Os(0001) bonded to LiGaO2(100) | r2SCAN+rVV10 | spacing: 2.05 Å
Pt(001) bonded to Sn-terminated CaSnO3(010) | r2SCAN+rVV10 | spacing: 2.00 Å
Zn(0001) bonded to B2O3(01−11) | r2SCAN+rVV10 | spacing: 2.84 Å
Au(111) bonded to WO3(010) | r2SCAN+rVV10 | spacing: 2.13 Å